compound; symmetry; method; remark; result
TiMo2; No. 129; GGA-PBEsol; -; "unit cell volume 93.31 Å³; number of atoms in the cell 6"
BeSnSb2; No. 122; vdW-DF2; -; unit-cell volume (Z = 4) 496.8 Å³
HgTe (mercuric telluride); No. 216; r2SCAN meta-GGA; -; unit cell volume (Z = 4) 284.7 Å³
MgBeAsH; No. 156; HSE06 hybrid DFT; -; "cell volume V 51.54 Å³; number of formula units Z 1"
Lu6AsS4; Cmcm; r²SCAN+rVV10; -; "cell volume V 893.1 Å³; number of atoms in the cell 44"
FeB-type YNi; Pnma; PET-OMat-S (machine-learned potential); -; "cell volume V 161.3 Å³; number of formula units Z 4"
SrPtB; No. 198; r2SCAN meta-GGA; -; "conventional cell volume 223.2 Å³; number of atoms in the cell 12"
KLa3Ga4; No. 59; r²SCAN+rVV10; -; "cell volume 498.9 Å³; number of formula units Z 2"
PtPdIn; No. 12; PET-OMat-S (machine-learned potential); -; "volume of the conventional unit cell 204.7 Å³; number of atoms in the cell 12"
CaCuN; No. 63; r2SCAN meta-GGA; -; unit cell volume (Z = 4) 204.2 Å³
Fe2PtPd3Ir2; No. 47; GGA-PBEsol; -; unit cell volume (Z = 1) 110.8 Å³
ScNbNi2Sn2; No. 122; r2SCAN meta-GGA; -; "cell volume 437.0 Å³; number of atoms in the cell 24; volume per atom 18.21 Å³"
Au3AlGa2Se6; No. 12; r2SCAN meta-GGA; -; "cell volume 563.5 Å³; number of atoms in the cell 24; volume per atom 23.48 Å³"
LaY3Bi2AsTe; No. 12; HSE06 hybrid DFT; -; "unit cell volume 967.5 Å³; number of atoms in the cell 32"
MoVC2; R3m; PET-MAD-S 1.6 (machine-learned potential); -; "unit cell volume (hexagonal axes) 145.6 Å³; number of atoms in the cell 12"
CaNi6Al12; No. 166; r2SCAN meta-GGA; -; "unit cell volume (hexagonal axes) 856.1 Å³; number of formula units Z 3; volume per atom 15.02 Å³"
Na2ZnSiS2Se2; No. 42; WC; -; unit-cell volume (32 atoms) 769.8 Å³
In2H2FBr3; No. 156; HSE06+D3; -; "cell volume (8 atoms) 150.5 Å³; volume per atom 18.82 Å³"
NiTeO3 (nickel(II) tellurite); No. 148; r²SCAN+rVV10; -; conventional cell volume (hexagonal axes, Z = 6) 424.5 Å³
AlSb2O4Br; No. 123; r²SCAN+D4; -; "cell volume 114.7 Å³; number of atoms in the cell 8"
CrB-type niobium monoboride; -; rev-vdW-DF2; -; conventional cell volume (Z = 4) 91.04 Å³
MgAu5Sn; No. 123; BLYP; -; "cell volume (Z = 1) 152.7 Å³; volume per atom 21.81 Å³"
NaCl-type gallium(III) phosphide; -; r2SCAN meta-GGA; -; unit cell volume (Z = 4) 134.2 Å³
K4BaP2S; I4/mcm; r2SCAN meta-GGA; -; "volume of the conventional unit cell 965.1 Å³; number of atoms in the cell 32"
RuFeO3; No. 161; GAM; doubtful: the cell isn't fully relaxed; "cell volume V (hexagonal axes, 30 atoms) 327.0 Å³; volume per atom 10.90 Å³"
Pt3CoGe2Si2; Pm; GGA-PBE; -; "unit cell volume 122.2 Å³; number of formula units Z 1"
SnO (stannous oxide); No. 36; rev-vdW-DF2; -; "volume of the conventional unit cell 287.8 Å³; number of atoms in the cell 16"
HfWN; No. 8; vdW-DF-C09; -; "unit-cell volume (18 atoms) 241.1 Å³; volume per atom 13.39 Å³"
TiMnIrRu; No. 216; PET-OMat-S (machine-learned potential); -; volume of the conventional unit cell (16 atoms) 229.4 Å³
Hf2GeSiO8; No. 12; LAK; -; "unit cell volume 255.6 Å³; number of atoms in the cell 24"
Y3Hg4Al2; No. 12; r2SCAN meta-GGA; -; "unit cell volume 413.3 Å³; number of atoms in the cell 18"
LaMgAg2In2; No. 164; SG4; -; unit-cell volume (Z = 1) 137.7 Å³